potassium calcium fluoride K₃CaF₆ [P2₁/c] / r2SCAN / intraband plasma frequency: 0.38 eV / root-mean-square Fermi velocity: 0.26 ×10⁵ m/s / λ × ρ0: 106 ×10⁻¹⁶ Ω m² / minimum plasma frequency: 0.14 eV / ωp,max: 0.61 eV / ρλ product along the best axis: 45.5 ×10⁻¹⁶ Ω m²
Pr₂CBr [P6₃/mmc] / r2SCAN / intraband plasma frequency: 3.34 eV / root-mean-square Fermi velocity: 5.16 ×10⁵ m/s / λ × ρ0: 23.1 ×10⁻¹⁶ Ω m² / minimum plasma frequency: 0.48 eV / ωp,max: 4.08 eV / ρλ product along the best axis: 15.5 ×10⁻¹⁶ Ω m²
lithium cobalt hydride Li₄CoH₆ [P4/mnc] / r2SCAN / intraband plasma frequency: 2.83 eV / root-mean-square Fermi velocity: 6.19 ×10⁵ m/s / λ × ρ0: 38.1 ×10⁻¹⁶ Ω m²
CaCuZn₆ intermetallic [P4/mmm] / r2SCAN / intraband plasma frequency: 6.88 eV / root-mean-square Fermi velocity: 8.91 ×10⁵ m/s / λ × ρ0: 9.76 ×10⁻¹⁶ Ω m² / minimum plasma frequency: 5.97 eV / ωp,max: 7.29 eV / ρλ product along the best axis: 8.60 ×10⁻¹⁶ Ω m²
V2Zn3 [I4/mmm] / r2SCAN / intraband plasma frequency: 3.64 eV / root-mean-square Fermi velocity: 4.42 ×10⁵ m/s / λ × ρ0: 18.9 ×10⁻¹⁶ Ω m² / minimum plasma frequency: 2.69 eV / ωp,max: 4.04 eV / ρλ product along the best axis: 16.4 ×10⁻¹⁶ Ω m²
La2Ru3Sn5 [Ibam] / r2SCAN / intraband plasma frequency: 1.38 eV / root-mean-square Fermi velocity: 2.89 ×10⁵ m/s / λ × ρ0: 81.5 ×10⁻¹⁶ Ω m² / minimum plasma frequency: 0.97 eV / ωp,max: 1.76 eV / ρλ product along the best axis: 55.6 ×10⁻¹⁶ Ω m²
ZrTi₂Fe intermetallic [P4/mmm] / r2SCAN / intraband plasma frequency: 4.28 eV / root-mean-square Fermi velocity: 3.21 ×10⁵ m/s / λ × ρ0: 9.25 ×10⁻¹⁶ Ω m² / minimum plasma frequency: 3.45 eV / ωp,max: 4.64 eV / ρλ product along the best axis: 8.08 ×10⁻¹⁶ Ω m²
Ag2ZrSn [P4/mmm] / r2SCAN / intraband plasma frequency: 3.98 eV / root-mean-square Fermi velocity: 5.65 ×10⁵ m/s / λ × ρ0: 18.7 ×10⁻¹⁶ Ω m² / minimum plasma frequency: 2.78 eV / ωp,max: 4.46 eV / ρλ product along the best axis: 15.1 ×10⁻¹⁶ Ω m²
iron germanide Fe₅Ge [P3̄m1] / r2SCAN / intraband plasma frequency: 5.16 eV / root-mean-square Fermi velocity: 4.59 ×10⁵ m/s / λ × ρ0: 11.2 ×10⁻¹⁶ Ω m² / minimum plasma frequency: 4.35 eV / ωp,max: 5.52 eV / ρλ product along the best axis: 9.76 ×10⁻¹⁶ Ω m²
AgZn₈ intermetallic [I4/mmm] / r2SCAN / intraband plasma frequency: 9.30 eV / root-mean-square Fermi velocity: 12.7 ×10⁵ m/s / λ × ρ0: 7.58 ×10⁻¹⁶ Ω m² / minimum plasma frequency: 9.03 eV / ωp,max: 9.81 eV / ρλ product along the best axis: 7.04 ×10⁻¹⁶ Ω m²
BaAu₂Ga₆ intermetallic [P4/mmm] / r2SCAN / intraband plasma frequency: 5.92 eV / root-mean-square Fermi velocity: 9.89 ×10⁵ m/s / λ × ρ0: 14.8 ×10⁻¹⁶ Ω m² / minimum plasma frequency: 3.78 eV / ωp,max: 6.73 eV / ρλ product along the best axis: 12.0 ×10⁻¹⁶ Ω m²
Sr₂Rh₃ZnGa₄ intermetallic [P4̄m2] / r2SCAN / intraband plasma frequency: 4.51 eV / root-mean-square Fermi velocity: 5.50 ×10⁵ m/s / λ × ρ0: 13.7 ×10⁻¹⁶ Ω m² / minimum plasma frequency: 3.39 eV / ωp,max: 4.98 eV / ρλ product along the best axis: 11.0 ×10⁻¹⁶ Ω m²
lanthanum gold tin germanide La₂Au₂SnGe [P3m1] / r2SCAN / intraband plasma frequency: 1.13 eV / root-mean-square Fermi velocity: 2.74 ×10⁵ m/s / λ × ρ0: 145 ×10⁻¹⁶ Ω m² / minimum plasma frequency: 0.70 eV / ωp,max: 1.30 eV / ρλ product along the best axis: 117 ×10⁻¹⁶ Ω m²
Hf4MnZn3 [P4/mmm] / r2SCAN / intraband plasma frequency: 2.65 eV / root-mean-square Fermi velocity: 3.61 ×10⁵ m/s / λ × ρ0: 26.9 ×10⁻¹⁶ Ω m² / minimum plasma frequency: 1.22 eV / ωp,max: 3.13 eV / ρλ product along the best axis: 19.5 ×10⁻¹⁶ Ω m²
CoGa intermetallic [C2/m] / r2SCAN / intraband plasma frequency: 2.94 eV / root-mean-square Fermi velocity: 3.19 ×10⁵ m/s / λ × ρ0: 20.3 ×10⁻¹⁶ Ω m² / minimum plasma frequency: 1.50 eV / ωp,max: 3.71 eV / ρλ product along the best axis: 12.3 ×10⁻¹⁶ Ω m²
Co₂GeS₄ [Fd3̄m] / r2SCAN / intraband plasma frequency: 2.77 eV / root-mean-square Fermi velocity: 3.63 ×10⁵ m/s / λ × ρ0: 24.8 ×10⁻¹⁶ Ω m² / transport spin polarization: 71 %
V₅Cr₄Co intermetallic [P4/mmm] / r2SCAN / intraband plasma frequency: 4.58 eV / root-mean-square Fermi velocity: 3.52 ×10⁵ m/s / λ × ρ0: 9.30 ×10⁻¹⁶ Ω m² / minimum plasma frequency: 3.56 eV / ωp,max: 5.02 eV / ρλ product along the best axis: 7.66 ×10⁻¹⁶ Ω m²
SrMg₂ZnSn intermetallic [I4mm] / r2SCAN / intraband plasma frequency: 4.29 eV / root-mean-square Fermi velocity: 7.48 ×10⁵ m/s / λ × ρ0: 20.5 ×10⁻¹⁶ Ω m² / minimum plasma frequency: 4.27 eV / ωp,max: 4.34 eV / ρλ product along the best axis: 19.5 ×10⁻¹⁶ Ω m²
YbCu2Mo3O12 [P21/m] / r²SCAN+U / intraband plasma frequency: 0.27 eV / root-mean-square Fermi velocity: 0.34 ×10⁵ m/s / λ × ρ0: 254 ×10⁻¹⁶ Ω m² / minimum plasma frequency: 0.16 eV / ωp,max: 0.32 eV / ρλ product along the best axis: 194 ×10⁻¹⁶ Ω m²
rhodium platinum antimonide RhPt₁₄Sb [Cmmm] / r2SCAN / intraband plasma frequency: 6.43 eV / root-mean-square Fermi velocity: 4.94 ×10⁵ m/s / λ × ρ0: 6.41 ×10⁻¹⁶ Ω m² / minimum plasma frequency: 5.44 eV / ωp,max: 6.90 eV / ρλ product along the best axis: 5.69 ×10⁻¹⁶ Ω m²
LaYAu₂Ga₂ intermetallic [P3̄m1] / r2SCAN / intraband plasma frequency: 3.72 eV / root-mean-square Fermi velocity: 5.19 ×10⁵ m/s / λ × ρ0: 20.5 ×10⁻¹⁶ Ω m² / minimum plasma frequency: 3.51 eV / ωp,max: 3.82 eV / ρλ product along the best axis: 19.2 ×10⁻¹⁶ Ω m²
La6Mg2CoN [I4/m] / r2SCAN / intraband plasma frequency: 2.11 eV / root-mean-square Fermi velocity: 2.15 ×10⁵ m/s / λ × ρ0: 25.8 ×10⁻¹⁶ Ω m² / minimum plasma frequency: 1.80 eV / ωp,max: 2.25 eV / ρλ product along the best axis: 23.1 ×10⁻¹⁶ Ω m²
RuIrGa₂ intermetallic [P4/mmm] / r2SCAN / intraband plasma frequency: 6.52 eV / root-mean-square Fermi velocity: 9.40 ×10⁵ m/s / λ × ρ0: 11.0 ×10⁻¹⁶ Ω m² / minimum plasma frequency: 6.47 eV / ωp,max: 6.54 eV / ρλ product along the best axis: 10.7 ×10⁻¹⁶ Ω m²
Sc7NCl12 [R-3] / r2SCAN / intraband plasma frequency: 0.50 eV / root-mean-square Fermi velocity: 1.31 ×10⁵ m/s / λ × ρ0: 292 ×10⁻¹⁶ Ω m² / minimum plasma frequency: 0.37 eV / ωp,max: 0.69 eV / ρλ product along the best axis: 170 ×10⁻¹⁶ Ω m²
MgTiPdIn intermetallic [P4mm] / r2SCAN / intraband plasma frequency: 4.38 eV / root-mean-square Fermi velocity: 4.82 ×10⁵ m/s / λ × ρ0: 13.6 ×10⁻¹⁶ Ω m² / minimum plasma frequency: 3.97 eV / ωp,max: 4.58 eV / ρλ product along the best axis: 12.1 ×10⁻¹⁶ Ω m²
HfZrAu [I4mm] / r2SCAN / intraband plasma frequency: 3.61 eV / root-mean-square Fermi velocity: 5.15 ×10⁵ m/s / λ × ρ0: 21.2 ×10⁻¹⁶ Ω m² / minimum plasma frequency: 3.16 eV / ωp,max: 3.81 eV / ρλ product along the best axis: 19.1 ×10⁻¹⁶ Ω m²
V₁₀Si₆C [P3̄1m] / r2SCAN / intraband plasma frequency: 2.86 eV / root-mean-square Fermi velocity: 2.28 ×10⁵ m/s / λ × ρ0: 14.8 ×10⁻¹⁶ Ω m² / minimum plasma frequency: 2.83 eV / ωp,max: 2.93 eV / ρλ product along the best axis: 14.7 ×10⁻¹⁶ Ω m²
Mg₁₄AgGa intermetallic [Amm2] / r2SCAN / intraband plasma frequency: 5.43 eV / root-mean-square Fermi velocity: 8.20 ×10⁵ m/s / λ × ρ0: 14.5 ×10⁻¹⁶ Ω m² / minimum plasma frequency: 5.24 eV / ωp,max: 5.53 eV / ρλ product along the best axis: 14.0 ×10⁻¹⁶ Ω m²
Ti₅IrZn₂ intermetallic [I4/mmm] / r2SCAN / intraband plasma frequency: 1.80 eV / root-mean-square Fermi velocity: 1.75 ×10⁵ m/s / λ × ρ0: 29.3 ×10⁻¹⁶ Ω m² / minimum plasma frequency: 1.53 eV / ωp,max: 1.91 eV / ρλ product along the best axis: 26.6 ×10⁻¹⁶ Ω m²
Ca4CuAg [C2/c] / r2SCAN / intraband plasma frequency: 3.09 eV / root-mean-square Fermi velocity: 4.02 ×10⁵ m/s / λ × ρ0: 22.7 ×10⁻¹⁶ Ω m² / minimum plasma frequency: 2.70 eV / ωp,max: 3.52 eV / ρλ product along the best axis: 18.2 ×10⁻¹⁶ Ω m²
barium iron phosphide BaFeP [P4/nmm] / r²SCAN+rVV10 / intraband plasma frequency: 1.70 eV / root-mean-square Fermi velocity: 2.19 ×10⁵ m/s / λ × ρ0: 41.5 ×10⁻¹⁶ Ω m² / minimum plasma frequency: 1.27 eV / ωp,max: 1.87 eV / ρλ product along the best axis: 35.0 ×10⁻¹⁶ Ω m²
lanthanum phosphide La₆P₅ [C2/m] / r²SCAN+rVV10 / intraband plasma frequency: 2.65 eV / root-mean-square Fermi velocity: 4.47 ×10⁵ m/s / λ × ρ0: 32.6 ×10⁻¹⁶ Ω m² / minimum plasma frequency: 2.42 eV / ωp,max: 2.81 eV / ρλ product along the best axis: 29.0 ×10⁻¹⁶ Ω m²